| Crystal | Space group | Theory | Result |
|---|---|---|---|
| SrCoZn11 | No. 12 | DFT (r2SCAN) | magnitude of e²qQ/h at the Co site 26.2 MHz; max. NQR freq. (Co) 5.61 MHz |
| BaPt(AsO4)2 | No. 147 | DFT (r2SCAN) | magnitude of e²qQ/h at the As site 45.9 MHz; max. NQR freq. (As) 22.9 MHz |
| Rb2PaBr4Cl2 | No. 12 | r2SCAN+rVV10 | magnitude of e²qQ/h at the Br site 47.5 MHz; max. NQR freq. (Br) 25.3 MHz; electric field gradient (EFG) V_zz at chlorine nuclei 2.78 ×10²¹ V/m²; EFG asymmetry (Cl) 0.96; magnitude of e²qQ/h at the Cl site 5.49 MHz; max. NQR freq. (Cl) 3.14 MHz |
| Ni9Ge2S2 | No. 119 | DFT (r2SCAN) | magnitude of e²qQ/h at the S site 3.94 MHz; max. NQR freq. (S) 2.02 MHz |
| K2Li2ZrS4 | C2/m | DFT (r2SCAN) | magnitude of e²qQ/h at the Li site 0.034 MHz; max. NQR freq. (Li) 0.019 MHz; electric field gradient (EFG) V_zz at zirconium nuclei -4.47 ×10²¹ V/m²; EFG asymmetry (Zr) 0.60; magnitude of e²qQ/h at the Zr site 19.0 MHz; max. NQR freq. (Zr) 5.37 MHz |
| C12H22IPSi | No. 4 | r2SCAN+rVV10 | magnitude of e²qQ/h at the I site 43.9 MHz; max. NQR freq. (I) 13.0 MHz |
| C10H8I2N2Zn | No. 15 | r2SCAN+rVV10 | magnitude of e²qQ/h at the Zn site 10.5 MHz; max. NQR freq. (Zn) 2.99 MHz; electric field gradient (EFG) V_zz at iodine nuclei 37.5 ×10²¹ V/m²; EFG asymmetry (I) 0.12; magnitude of e²qQ/h at the I site 625 MHz; max. NQR freq. (I) 187 MHz |
| LiGaOS | No. 26 | DFT (r2SCAN) | magnitude of e²qQ/h at the Ga site 12.2 MHz; max. NQR freq. (Ga) 6.10 MHz; electric field gradient (EFG) V_zz at oxygen nuclei 6.92 ×10²¹ V/m²; EFG asymmetry (O) 0.76; magnitude of e²qQ/h at the O site 4.28 MHz; max. NQR freq. (O) 1.18 MHz |
| Gd2Re2Si2B | C2/m | DFT (r2SCAN) | magnitude of e²qQ/h at the Re site 374 MHz; max. NQR freq. (Re) 112 MHz; electric field gradient (EFG) V_zz at silicon nuclei 2.59 ×10²¹ V/m²; EFG asymmetry (Si) 0.38; electric field gradient (EFG) V_zz at boron nuclei -2.09 ×10²¹ V/m²; EFG asymmetry (B) 0.57 |
| Rh2GeAs | Pmn21 | DFT (r2SCAN) | magnitude of e²qQ/h at the As site 65.1 MHz; max. NQR freq. (As) 35.3 MHz |
| HfTi4Mn | No. 12 | DFT (r2SCAN) | magnitude of e²qQ/h at the Mn site 22.4 MHz; max. NQR freq. (Mn) 6.34 MHz |
| LiScTiO4 | Imma | DFT (r2SCAN) | magnitude of e²qQ/h at the Sc site 18.5 MHz; max. NQR freq. (Sc) 3.84 MHz; electric field gradient (EFG) V_zz at titanium nuclei -3.13 ×10²¹ V/m²; EFG asymmetry (Ti) 0.71; magnitude of e²qQ/h at the Ti site 18.7 MHz; max. NQR freq. (Ti) 3.78 MHz |
| NaAl(SeO4)2 | No. 12 | DFT (r2SCAN) | magnitude of e²qQ/h at the Al site 3.33 MHz; max. NQR freq. (Al) 0.949 MHz; electric field gradient (EFG) V_zz at selenium nuclei -6.72 ×10²¹ V/m²; EFG asymmetry (Se) 0.37 |
| MgVTeO6 | No. 163 | DFT (r2SCAN) | magnitude of e²qQ/h at the V site 7.50 MHz; max. NQR freq. (V) 1.60 MHz; electric field gradient (EFG) V_zz at tellurium nuclei -10.5 ×10²¹ V/m²; EFG asymmetry (Te) 0.35; electric field gradient (EFG) V_zz at oxygen nuclei 10.7 ×10²¹ V/m²; EFG asymmetry (O) 0.82 |